Simulation summary

## a-In0.92Zn0.08O1.46
r2SCAN+rVV10 results
remark: a learned potential made the glass
electronic dielectric constant: 4.58
static dielectric constant ε_0: 16.9

## amorphous Ge32As7Se61
r2SCAN+rVV10 results
remark: a learned potential made the glass
electronic dielectric constant: 7.16
static dielectric constant ε_0: 10.9